Computed values

Task: estimate the WC result for Al3NiCoIrZr3 [P-6].
Answer: volume of the conventional unit cell (9 atoms) 143.9 Å³ and volume per atom 15.98 Å³

Q: What does MACE-MPA-0 (machine-learned potential) give for Cd3Mg2O5 [I-4m2]?
A: The unit-cell volume is 298.6 Å³ and the number of formula units Z is 2.

Task: estimate the r²SCAN result for B2 PdLi.
Answer: unit cell volume 25.92 Å³ and number of formula units Z 1

Q: What does GGA-PBE give for TaGeC2 [P3m1]?
A: The cell volume V (12 atoms) is 159.1 Å³ and the volume per atom is 13.26 Å³.

Task: estimate the rMS-RPBEl result for GaCuTiMg [Pmmm].
Answer: cell volume 63.25 Å³ and number of atoms in the cell 4

Q: What does GGA-PBEsol give for TiAs [Fm-3m]?
A: The conventional cell volume (Z = 4) is 134.7 Å³ and the volume per atom is 16.84 Å³.

Task: estimate the r²SCAN result for CrMn2SbO6 [R3].
Answer: conventional cell volume (hexagonal axes, Z = 3) 337.5 Å³

Q: What does r²SCAN give for Al2PtNa2 [R-3m]?
A: The volume of the conventional unit cell (hexagonal axes, 15 atoms) is 272.1 Å³.

Task: estimate the SCAN result for Cu2Al3 [P-3m1].
Answer: cell volume (5 atoms) 71.37 Å³

Q: What does HSE give for AlZnNi [Imma]?
A: The unit cell volume is 178.8 Å³ and the number of atoms in the cell is 12.

Q: What does r²SCAN give for Ru2TaZr [P4/mmm]?
A: The cell volume V (4 atoms) is 66.04 Å³.

Task: estimate the r²SCAN result for TaTi3Ge4Si4 [C2].
Answer: volume of the conventional unit cell 359.3 Å³ and number of formula units Z 2

Q: What does r²SCAN give for Ti3Ac2Si2O13 [Pm]?
A: The cell volume (20 atoms) is 247.4 Å³.

Q: What does SevenNet-l3i5 (machine-learned potential) give for Mo4Nb7Ta [I4/mmm]?
A: The unit cell volume is 418.8 Å³, the number of formula units Z is 2 and the volume per atom is 17.45 Å³.

Task: estimate the mBEEF result for La3Si2C2 [I4/mmm].
Answer: unit cell volume 298.2 Å³ and number of formula units Z 2

Q: What does r²SCAN give for TaTiHfC2N [P63mc]?
A: The unit cell volume (Z = 2) is 132.0 Å³ and the volume per atom is 11.00 Å³.

Q: What does r²SCAN give for TbAl2 [P6/mmm]?
A: The cell volume is 63.00 Å³, the number of atoms in the cell is 3 and the volume per atom is 21.00 Å³.

Task: estimate the r²SCAN result for Ba3BiN [P63/mmc].
Answer: volume of the conventional unit cell 344.1 Å³ and number of formula units Z 2

Q: What does PET-OMat-S (machine-learned potential) give for ZrCs2PAs [Immm] (remark: doubtful: it relaxed to a cell whose proportions differ from the given one's by over 8%)?
A: The cell volume (Z = 2) is 370.1 Å³.

Task: estimate the r²SCAN+rVV10 result for Na3GeS3 [R-3].
Answer: volume of the conventional unit cell (hexagonal axes) 917.3 Å³, number of formula units Z 6 and volume per atom 21.84 Å³

Task: estimate the GGA-PBEsol result for BaMgAuAg [R3m].
Answer: cell volume V (hexagonal axes) 319.8 Å³ and number of atoms in the cell 12

Task: estimate the r²SCAN+rVV10 result for TaWIrNi5 [Amm2].
Answer: conventional cell volume 196.0 Å³ and number of formula units Z 2

Task: estimate the r²SCAN result for Ti5FePd14 [P4/m].
Answer: unit cell volume (20 atoms) 293.2 Å³ and volume per atom 14.66 Å³

Task: estimate the MS-B86bl result for BaHTeI [P63mc].
Answer: conventional cell volume 332.7 Å³ and number of formula units Z 2

Q: What does r²SCAN give for CuBaSF [P4/nmm]?
A: The volume of the conventional unit cell is 151.7 Å³ and the number of atoms in the cell is 8.

Task: estimate the GGA-PBEsol result for Hf2Y3RbO9 [P21/m].
Answer: unit cell volume (60 atoms) 832.2 Å³

Q: What does r²SCAN give for AgIrRa6 [R3]?
A: The cell volume (hexagonal axes, Z = 3) is 1392 Å³.

Q: What does MACE-MPA-0 (machine-learned potential) give for GaScLa2O6 [Fm-3m]?
A: The cell volume V (Z = 4) is 506.1 Å³.

Task: estimate the GGA-PBEsol result for CdSSe4 [Pmn21].
Answer: conventional cell volume 391.6 Å³, number of atoms in the cell 12 and volume per atom 32.63 Å³

Q: What does PET-OMAD-S (machine-learned potential) give for CdSO4 [I-4]?
A: The cell volume V is 213.9 Å³ and the number of formula units Z is 2.

Q: What does GGA-PBE give for AlTiC2 [P4/mmm]?
A: The unit-cell volume (Z = 1) is 40.24 Å³ and the volume per atom is 10.06 Å³.

Q: What does r²SCAN+rVV10 give for La2SiN2S2 [P-1]?
A: The unit cell volume is 889.1 Å³ and the number of formula units Z is 6.